DFT results

1. ScY3S6 (P21/m): r²SCAN+rVV10 magnetic moment 0.00 μB/formula unit
2. ZnLiF3 (Pnma): PBEsol magnetic moment 0.00 μB/formula unit
3. TcCaSiO5 (C2/c): r2SCAN magnetic moment 0.00 μB/formula unit
4. Sr2MgWO6 (I4/m): r2SCAN magnetic moment 0.00 μB/formula unit
5. Pu2BaLiN4 (Cmcm): r2SCAN magnetic moment 7.00 μB/formula unit
6. VMoSe4 (P-6m2): PBEsol magnetic moment 0.80 μB/formula unit
7. W3VTe8 (P-6m2): rev-vdW-DF2 (remark: another spin order may be lower) magnetic moment 0.82 μB/formula unit
8. Cd3(OH)6·2H2O (P-1): r²SCAN+D4 magnetic moment 0.00 μB/formula unit
9. Zn3TeS2 (Cc): r2SCAN magnetic moment 0.00 μB/formula unit
10. FePt4Pd3 (I4/mmm): PBEsol+SOC magnetic moment 4.84 μB/formula unit
11. Pt2Mg3LiAs (Cmme): r2SCAN magnetic moment 0.00 μB/formula unit
12. MnCd3Se4 (R3m): AM05 (remark: not the ground state) magnetic moment 5.00 μB/formula unit
13. HgAgTeI (Pmma): HSE06+D3 magnetic moment 0.00 μB/formula unit
14. Co2Cs2O5 (Pmma): r²SCAN+U magnetic moment 0.00 μB/formula unit
15. Bi4Na9K2Rb (P4/mmm): r²SCAN+rVV10 magnetic moment 0.00 μB/formula unit
16. Sr4TiN4 (P-1): HSE06 magnetic moment 0.00 μB/formula unit
17. Ac3AsSe2 (Immm): r²SCAN+rVV10 magnetic moment 0.00 μB/formula unit
18. Be4RhGe (F-43m): r2SCAN magnetic moment 0.00 μB/formula unit
19. Ti2Ga (P63/mmc): MS2 magnetic moment 0.00 μB/formula unit
20. GdKTe4 (P4/nbm): HSE12s (remark: other calculations of this phase find no net moment) magnetic moment 7.00 μB/formula unit
21. Sr3InCrO6 (R-3c): r²SCAN+U magnetic moment 0.00 μB/formula unit
22. ErKTe2 (R-3m): HISS (remark: other calculations of this phase find no net moment) magnetic moment 3.0 μB/formula unit
23. MnV3P4O16 (Pm): r2SCAN magnetic moment 10.01 μB/formula unit
24. SbF3 (I-43m): r²SCAN+D4 magnetic moment 0.00 μB/formula unit
25. PbSn32S7F48 (R3): optB86b-vdW magnetic moment 0.00 μB/formula unit
26. CrGd2KS5 (Cmcm): PBE magnetic moment 0.00 μB/formula unit
27. BaMn2HfO6 (R3): PBEsol (remark: another spin order may be lower) magnetic moment 2.0 μB/formula unit
28. ClF (P21/c): r²SCAN+rVV10 magnetic moment 0.00 μB/formula unit
29. Sr2GeO4 (Fd-3m): r2SCAN magnetic moment 0.00 μB/formula unit
30. Ti2LiS4 (C2/m): r2SCAN magnetic moment 0.00 μB/formula unit
31. VTaO4 (P2/c): r²SCAN+U magnetic moment 0.00 μB/formula unit
32. RuTeSe (P213): r²SCAN+rVV10 magnetic moment 0.00 μB/formula unit